DFT results

With r2SCAN+D3(BJ)-ATM, we obtain for monoclinic lanthanum niobate (+2% biaxial strain in the (010) plane, other dimensions held) a mean high-frequency relative permittivity of 4.326 and a directionally averaged long-wavelength refractive index of 2.080. Experiment gives unstrained LaNbO4 (C2/c) a refractive index of 2.2 (at 589 nm, greatest principal value). With r2SCAN with HSE06 band edges, we obtain for Mg on Y's site in orthorhombic YF3 in Pnma (remark: further charges may be stable) a transition level ε(0/-1) measured from the VBM of 2.59 eV and a transition level ε(0/-1) measured down from the CBM of 7.67 eV. With r2SCAN+rVV10 shifted to the HSE06 gap, we obtain for CuCd<sub>3</sub>Cl<sub>8</sub> in C2/m, #12 a theoretical blueshift of the absorption onset from the bandgap of 0.57 eV, a threshold energy for direct absorption of 10 per micrometer of 3.34 eV, an absorption coefficient at 589 nm from direct transitions of 0.00 per μm and an ideal solar conversion efficiency of a 0.5 micron thick PV cell without phonon-assisted absorption of 4.1 %. With LDA+U, we obtain for sodium aluminum molybdate (NaAlMo<sub>2</sub>O<sub>8</sub>) in P-3m1, #164 (remark: doubtful) a directional harmonic mean hole mass ⟨1/m<sub>h</sub>*⟩⁻¹ of 2.505 m_e. Calculations on Ga<sub>3</sub>AlPSb<sub>3</sub> in R3m, #160 with MACE-MPA-0 (machine-learned potential) yield a bulk modulus K of 53 GPa. With r2SCAN meta-GGA, we obtain for YNbRh2Sb2 in Pmn21 a highest polar LO phonon frequency of 264 cm^-1. With r2SCAN meta-GGA, we obtain for barium titanium oxide (BaTiO<sub>3</sub>) in C222<sub>1</sub>, #20 a splitting of the top two valence bands of 0.00 eV. With r2SCAN+rVV10, we obtain for C<sub>11</sub>H<sub>11</sub>IN<sub>2</sub>O<sub>2</sub> in P-1, #2 a C 2p electron count per atom (filled states) of 2.7, a mean energy of the filled carbon 2p states measured from the valence band edge of -5.19 eV, a H 1s electron count per atom (filled states) of 0.6, a mean energy of the filled hydrogen 1s states measured from the valence band edge of -5.64 eV, an O 2p electron count per atom (filled states) of 4.6 and a mean energy of the filled oxygen 2p states measured from the valence band edge of -3.71 eV. With r2SCAN meta-GGA, we obtain for ruthenium-99 Mössbauer spectra of Sc<sub>4</sub>MnRu<sub>3</sub> in I4/mmm, #139 an average isomer shift relative to Ru metal of -0.10 mm/s. With r2SCAN+rVV10 with HSE06 band edges, we obtain for an I-for-Te substitution in InGa<sub>2</sub>Te<sub>3</sub> in C2/m, #12 (site 4i at 0.47 0 0.68, in the growth that favours it most) a ΔH<sub>f</sub> (E<sub>F</sub> = E<sub>VBM</sub> + E<sub>g</sub>/2) of 0.78 eV. With r2SCAN + spin-orbit coupling, we obtain for HgZnTe2 in Pmn21 (remark: The undoped crystal's own electrons and holes change the coefficient by 10 μV/K or more up to 10¹⁸ per cm³ at 600 K and up to 10¹⁹ at 900 K, and the second set's often at heavier doping and lower temperature too. Those values, of which some even have their sign reversed, hang on the gap, and on giving electrons and holes the same relaxation time. r2SCAN usually makes a gap too narrow. HSE06 gives these bands a gap of 0.72 eV) a σ<sub>cc</sub>/τ at zero doping and T = 300 K of 0.00098 ×10¹⁸ per Ω m s, a σ<sub>cc</sub>/τ at zero doping and T = 600 K of 0.075 ×10¹⁸ per Ω m s and a σ<sub>cc</sub>/τ at zero doping and T = 900 K of 0.39 ×10¹⁸ per Ω m s. Calculations on a N-for-O substitution in KTP-type rubidium titanyl phosphate (site 4a at 0.11 0.81 0.53, in the growth that favours it most) with r2SCAN with HSE06 band edges yield a formation energy at the VBM for charge state +3 of -2.44 eV, a formation energy at the VBM for charge state +2 of -1.85 eV, a formation energy at the VBM for charge state 0 of 2.29 eV and a formation energy at the VBM for charge state -1 of 4.64 eV. With DFT (PBEsol), we obtain for R-niobia (-0.75% biaxial strain in the (100) plane) a theoretical E<sub>g</sub> (direct) of 2.847 eV. In experiments on unstrained Nb2O5 (orthorhombic, Pbam), the band gap is 3.5 eV. With r2SCAN meta-GGA, we obtain for U<sub>3</sub>Si<sub>2</sub>C<sub>2</sub> in I4/mmm, #139 a net magnetic moment μ of 0.21 μ_B/atom. Calculations on Cs2Te3 in Cmc21 with r2SCAN and r2SCAN+rVV10 yield a static k value of 10.4. With r2SCAN meta-GGA, we obtain for IrPtGe<sub>4</sub> in I4<sub>1</sub>/amd, #141 a L* (CIELAB colour) of 77, a color coordinate a* of 5, a b* of 4 and a CIELAB chroma of 7.